Computed values

## aluminum oxide (Al2O3) in Pbca
r²SCAN shifted to the HSE06 gap results
refractive index in the long-wavelength limit: 1.72
optical dielectric constant: 2.97
index of refraction n for 589 nm light: 1.74
static electronic birefringence: 0.002
double refraction for 589 nm light: 0.002
V_d: 90
measured: Al2O3 (corundum, R-3c): refractive index = 1.76 (average value); Al2O3 (phase not stated): electronic permittivity = 3.1 (square of refractive index); Al2O3 (sapphire, R-3c): size of the birefringence = 0.008 (single crystal, at 1053 nm)

## lithium holmium zirconium sulfide (LiHoZrS4) in Imma
r²SCAN shifted to the HSE06 gap results
refractive index in the long-wavelength limit: 2.46
optical dielectric constant: 6.03
index of refraction n for 589 nm light: 2.73
static electronic birefringence: 0.123
double refraction for 589 nm light: 0.268
energy at which direct absorption first reaches 1 per micrometre: 2.25 eV

## 6H-perovskite Ru2DyBa3O9
r²SCAN shifted to the HSE06 gap results
refractive index in the long-wavelength limit: 2.43
optical dielectric constant: 5.92
index of refraction n for 589 nm light: 2.30
static electronic birefringence: 0.340
double refraction for 589 nm light: 0.763
energy at which direct absorption first reaches 1 per micrometre: 1.72 eV

## C14H23NOSi in P-1
r²SCAN+rVV10 shifted to the HSE06 gap results
refractive index in the long-wavelength limit: 1.61
optical dielectric constant: 2.58
index of refraction n for 589 nm light: 1.62
static electronic birefringence: 0.062
double refraction for 589 nm light: 0.066
V_d: 64

## KBiSO4Cl2 in P2_12_12_1
r²SCAN shifted to the HSE06 gap results
refractive index in the long-wavelength limit: 1.78
optical dielectric constant: 3.18
index of refraction n for 589 nm light: 1.82
static electronic birefringence: 0.054
double refraction for 589 nm light: 0.066
V_d: 31

## cubic perovskite CoMgH3
r²SCAN shifted to the HSE06 gap results
refractive index in the long-wavelength limit: 2.76
optical dielectric constant: 7.61
index of refraction n for 589 nm light: 2.99
V_d: 9.5
energy at which direct absorption first reaches 1 per micrometre: 3.59 eV
calculated absorption threshold measured from the band-gap energy: 0.15 eV

## cesium silver chromium oxide (Cs3AgCr2O8) in P-3m1
r²SCAN shifted to the HSE06 gap results
refractive index in the long-wavelength limit: 1.94
optical dielectric constant: 3.75
index of refraction n for 589 nm light: 2.00
static electronic birefringence: 0.003
double refraction for 589 nm light: 0.009
V_d: 20

## barium bismuth vanadium oxide (Ba2BiVO6) in Cmc2_1
r²SCAN shifted to the HSE06 gap results
refractive index in the long-wavelength limit: 1.96
optical dielectric constant: 3.83
index of refraction n for 589 nm light: 2.01
static electronic birefringence: 0.114
double refraction for 589 nm light: 0.128
V_d: 26

## C13H12N4O2S2 in P-1
r²SCAN+rVV10 shifted to the HSE06 gap results
refractive index in the long-wavelength limit: 1.85
optical dielectric constant: 3.40
index of refraction n for 589 nm light: 1.90
static electronic birefringence: 0.296
double refraction for 589 nm light: 0.340
V_d: 21

## CPONCl2 in P2_1/c
r²SCAN+rVV10 shifted to the HSE06 gap results
refractive index in the long-wavelength limit: 1.80
optical dielectric constant: 3.24
index of refraction n for 589 nm light: 1.84
static electronic birefringence: 0.278
double refraction for 589 nm light: 0.301
V_d: 28

## C20H8Br2O2 in P2_1/c
r²SCAN+rVV10 shifted to the HSE06 gap results
refractive index in the long-wavelength limit: 2.08
optical dielectric constant: 4.31
index of refraction n for 589 nm light: 2.17
static electronic birefringence: 0.803
double refraction for 589 nm light: 0.972
energy at which direct absorption first reaches 1 per micrometre: 1.85 eV

## RbSc(SO4)2 in P-3m1
r²SCAN shifted to the HSE06 gap results
refractive index in the long-wavelength limit: 1.57
optical dielectric constant: 2.45
index of refraction n for 589 nm light: 1.58
static electronic birefringence: 0.007
double refraction for 589 nm light: 0.007
V_d: 57
measured: RbSc(SO4)2 (phase not stated): refractive index = 1.549 (single crystal, at 589 nm, least principal value)